crystal	space group	theory	remark	result
antifluorite potassium oxide	Fm-3m, No. 225	rev-vdW-DF2	-	unit cell volume (12 atoms) 259.6 Å³
Ca2FeSbO6	P21/m, No. 11	PBE	not the ground state	unit cell volume (Z = 2) 242.4 Å³
TiZrTa2Si2	I4mm, No. 107	PET-OMAD-S (machine-learned potential)	-	unit cell volume 204.7 Å³; number of formula units Z 2; volume per atom 17.06 Å³
MoReB2	I41md, No. 109	PBE	-	unit cell volume (16 atoms) 164.5 Å³; volume per atom 10.28 Å³
CoAgAl2	Cmme	r2SCAN+rVV10	-	unit cell volume 217.8 Å³; number of formula units Z 4
Nb3Te	Pm-3n	vdW-DF3-opt1	-	unit cell volume (8 atoms) 144.5 Å³; volume per atom 18.06 Å³
cubic perovskite YAlO3	Pm-3m	r2SCAN	-	unit cell volume 49.88 Å³; number of atoms in the cell 5
Fe6Ni3SiGe2	Imm2	HSE06	-	unit cell volume 282.7 Å³; number of formula units Z 2
VW	Pm-3m, No. 221	LDA	-	unit cell volume 27.65 Å³; number of formula units Z 1
FeRh7	Fm-3m, No. 225	r2SCAN	-	unit cell volume (Z = 4) 435.5 Å³
ScRh3Ge2	Imma, No. 74	r2SCAN	-	unit cell volume (Z = 4) 391.0 Å³; volume per atom 16.29 Å³
Ta5Mo2B4C4	Immm	PBEsol	-	unit cell volume (30 atoms) 311.4 Å³
La3AgSiS7	P63, No. 173	r2SCAN	-	unit cell volume (Z = 2) 555.1 Å³
GeSi2Te5	P-1, No. 2	r2SCAN+rVV10	-	unit cell volume 535.5 Å³; number of formula units Z 2; volume per atom 33.47 Å³
MgAl3B8	Pmmm, No. 47	r2SCAN	-	unit cell volume (Z = 1) 103.1 Å³
KDy2NiO5	Pnma, No. 62	r2SCAN+U	-	unit cell volume (36 atoms) 473.0 Å³